With r²SCAN, we obtain for BeP2 (P21/c, No. 14) an elastic constant (C11) of 164 GPa, an elastic constant (C12) of 55.3 GPa, an elastic constant (C13) of 39.8 GPa, an elastic constant (C22) of 181 GPa, an elastic constant (C23) of 24.7 GPa and an elastic constant (C33) of 197 GPa.

Calculations on Ge(110) on a Ba3As14(010) substrate with r2SCAN+rVV10 with HSE06 band edges yield a valence offset (film less substrate) of 1.49 eV and a conduction offset (film less substrate) of 0.404 eV.

Calculations on a (100)-oriented surface of Cd3SeS2 (Fdd2, No. 43) (Cd3SeS2 termination above Cd3SeS2) with r2SCAN+rVV10 yield a surface energy of 0.54 J/m².

Calculations on LaPd3Au2 (P6/mmm) with r²SCAN yield a unscreened plasma energy of free electrons of 4.22 eV, a least unscreened plasma energy over polarisations of 3.14 eV, a lowest plasmon of 7.79 eV, a plasmonic quality −ε1/ε2 at 633 nm of 0.09, a sunlight absorbed by an opaque piece of 41 % and a daylight through a 10 nm film of 24 %.

Calculations on interstitial H in GaBAs2 (Pna21) with the study of a defect (r2SCAN, against HSE06's band edges) yield a defect's formation energy in mid-gap, under the growth that favours it of 1.77 eV.

Calculations on the neutral Nb vacancy (site 6 of 6) in Nb14RuPt (Cmmm, No. 65) (32-site supercell) with PBEsol yield a density of states within about 0.4 eV of the Fermi level of 0.970 states/eV per atom.

With r²SCAN, we obtain for ScRh2PdB (P4/mmm, No. 123) an elastic constant (C11) of 370 GPa, an elastic constant (C12) of 131 GPa, an elastic constant (C13) of 107 GPa, an elastic constant (C33) of 370 GPa, an elastic constant (C44) of 58.5 GPa and an elastic constant (C66) of 95.4 GPa.

Calculations on ScInSe2 (R-3m, No. 166) with r2SCAN+rVV10 yield a rms displacement along one axis at 298 K (Sc) of 0.098 Å, a rms displacement along one axis at 298 K (In) of 0.202 Å and a rms displacement along one axis at 298 K (Se) of 0.099 Å.

Calculations on CuGaSe2(110) deposited on HgF2(110) with r2SCAN+rVV10 yield a work of separation of 1.42 J/m² and a shortest distance across of 1.83 Å.

With r2SCAN with HSE06 band edges, we obtain for NbN deposited on CdZnTe2(001) (remark: this method failed a lab check: a barrier's change between two contacts on one III–V crystal; this method failed a lab check: a barrier's change between two nitrides or other such compounds on Si or Ge) an electron barrier of 1.22 eV.

Calculations on C14Cl2F8 (P21/c) with the Bethe-Salpeter equation for an X-ray absorption spectrum (on r2SCAN's bands) (remark: at one of C's 7 sites) yield a cross-section at the first peak of the C K edge by the Bethe-Salpeter equation of 3.00 Mb.

With r²SCAN, we obtain for Pt5Cu4Ga (P4/mmm, No. 123) a mean interband ε2 from 800 to 2500 nm of 31.